Simulation summary

Crystal  Space group  Method  Remark  Magnetic moment per formula unit [μB]
Hf2 Ta1  P-3m1  r2SCAN  -  0.00
NbV4MoC6  P-6m2  PBEsol  another spin order may be lower  0.54
C14H20N2NiO8S2  P-1  r2SCAN+rVV10  -  2.00
Li1 S2 Tl1  I-42d  r2SCANh  -  0.00
F5 Fe2 Li1 O1  Pc  r2SCAN+U  -  0.00
N2 Sb1 Th2  I4/mmm  r2SCAN  -  0.00
K1 P2 S7 V1  C2  r2SCAN  -  0.00
Cd1 Cu2 Ge1 S2 Te2  C2  r2SCAN+rVV10  -  0.00
Fe1 Ir2 Pt1  I-4m2  MS-PBEl  -  3.46
Fe4 Hf5 Mn1  P4/mmm  PBEsol  -  0.33
Pb4FeSb6S14  P21/c  RPBE  it relaxed far from the starting structure; in its own antiferromagnetic order  0.00
Ca3 Co4 Ga4  I-43m  r2SCAN  -  0.00
hexagonal Fe3Ge  -  WC  -  6.16
Cu5 Ni5 Sr2  Pmmm  r2SCAN  -  0.65
Cu1 S6 Sc1 Ti2  Cm  r2SCAN  -  0.00
Ca2 Cu1 Mo1  Immm  r2SCAN  the magnetic order is undecided  0.02